Calculated properties

When WMoSe4 [P-3m1] (at 300 K) is calculated with r2SCAN+rVV10, the frequency below which heat is carried (50%) is 70 cm-1 and the frequency below which heat is carried (90%) is 117 cm-1.
When NaBa3PaO6 [R-3c] (at 300 K) is calculated with r2SCAN meta-GGA, the frequency below which heat is carried (50%) is 40 cm-1 and the frequency below which heat is carried (90%) is 295 cm-1.
We ran r2SCAN meta-GGA on the sodium cobalt oxide Na₃CoO₂ [P4₂/mnm] (300 K) and found that its frequency below which heat is carried (50%) is 49 cm-1 and its frequency below which heat is carried (90%) is 201 cm-1.
We ran r2SCAN meta-GGA on La₂O₂(SO₄) (lanthanum oxysulphate) [C2/c] (300 K) and found that its frequency below which heat is carried (50%) is 69 cm-1 and its frequency below which heat is carried (90%) is 348 cm-1.
When spinel zinc aluminum selenide (300 K) is calculated with r2SCAN meta-GGA, the frequency below which heat is carried (50%) is 51 cm-1 and the frequency below which heat is carried (90%) is 124 cm-1.
When the indium aluminum nitride InAl₂N₃ [Cmc2₁] (600 K) is calculated with r2SCAN meta-GGA, the frequency below which heat is carried (50%) is 72 cm-1 and the frequency below which heat is carried (90%) is 307 cm-1.